{"formula": "Mg6Ga5Sn", "sg": "Immm", "xc": "r2SCAN meta-GGA", "bare plasma frequency ωpl [eV]": 9.01, "Fermi-surface rms average of vF [×10⁵ m/s]": 13.4, "product of resistivity and mean free path [×10⁻¹⁶ Ω m²]": 8.46, "ωp,min [eV]": 8.17, "ħω_p (max) [eV]": 9.45, "figure of merit ρλ along the optimal transport axis [×10⁻¹⁶ Ω m²]": 7.83}